DFT results

According to rev-vdW-DF2, Sn2Ge2SeTe3 in Pm has a volume of the unit cell of 230.6 Å³, a number of formula units Z of 1 and a volume per atom of 28.83 Å³.
According to AM05, tetragonal barium carbide has a volume of the unit cell of 135.9 Å³, a number of formula units Z of 2 and a volume per atom of 22.65 Å³.
At the r2SCAN level, SrZn2 in Imma shows a volume of the unit cell (12 atoms) of 280.0 Å³.
According to r2SCAN, Sc4Rh2PdSn in R-3m has a volume of the unit cell (hexagonal axes, Z = 3) of 440.6 Å³.
At the vdW-DF-cx level, Na4HCl2Br in P2/m shows a volume of the unit cell (8 atoms) of 180.3 Å³.
At the r2SCAN+rVV10 level, Ba2ClF3 in P4mm shows a volume of the unit cell (6 atoms) of 125.3 Å³ and a volume per atom of 20.88 Å³.
At the r2SCAN level, ZrPdSi in P-62m shows a volume of the unit cell of 148.3 Å³, a number of formula units Z of 3 and a volume per atom of 16.48 Å³.
According to r2SCAN, ZrTa3W4 in Im-3m has a volume of the unit cell (16 atoms) of 275.2 Å³ and a volume per atom of 17.20 Å³.
According to vdW-DF2, Fe2P-type Pt2Ge has a volume of the unit cell of 162.2 Å³ and a number of atoms in the cell of 9.
According to PET-OMat-S+D3(BJ) (machine-learned potential), ordered In0.5Ga0.5Te in P-6m2 has a volume of the unit cell (8 atoms) of 259.0 Å³.
According to MACE-MPA-0 (machine-learned potential), SiGe in Pmma has a volume of the unit cell of 86.75 Å³, a number of formula units Z of 2 and a volume per atom of 21.69 Å³.
At the MS-PBEl level, Al4P2BiAs in I-4 shows a volume of the unit cell of 382.1 Å³ and a number of atoms in the cell of 16.
At the vdW-DF-cx level, CrB-type yttrium monosilicide shows a volume of the unit cell (8 atoms) of 169.9 Å³ and a volume per atom of 21.24 Å³.
According to r2SCAN, HfZr2C2 in C2/c has a volume of the unit cell (20 atoms) of 309.6 Å³ and a volume per atom of 15.48 Å³.
According to r2SCAN, Ca3LaFe8As8 in C2/m has a volume of the unit cell (Z = 2) of 746.0 Å³ and a volume per atom of 18.65 Å³.
According to r2SCAN, Sc2InGaN4 in R3m has a volume of the unit cell (hexagonal axes) of 268.5 Å³ and a number of atoms in the cell of 24.
According to r2SCAN, LiLaCu2P2 in P-3m1 has a volume of the unit cell of 97.08 Å³, a number of atoms in the cell of 6 and a volume per atom of 16.18 Å³.
At the SCAN+rVV10 level, LiMgP in R-3m shows a volume of the unit cell (hexagonal axes) of 322.0 Å³ and a number of atoms in the cell of 18.
At the r2SCAN level, Sc3Ir2Zn in P4/mmm shows a volume of the unit cell of 103.0 Å³ and a number of formula units Z of 1.
At the PBEsol level, GaAl4P4As in Imm2 shows a volume of the unit cell of 417.4 Å³ and a number of formula units Z of 2.
According to PBEsol, Mn5Si in R32 has a volume of the unit cell (hexagonal axes, Z = 3) of 189.3 Å³ and a volume per atom of 10.52 Å³.
According to PBEsol, Pd4Ni in I4/mmm has a volume of the unit cell of 137.8 Å³, a number of atoms in the cell of 10 and a volume per atom of 13.78 Å³.
At the r2SCAN+D4 level, LiBiO2 in Ibam shows a volume of the unit cell (32 atoms) of 450.9 Å³.
According to r2SCAN, Mg2Ni2Sn in Immm has a volume of the unit cell of 165.1 Å³, a number of formula units Z of 2 and a volume per atom of 16.51 Å³.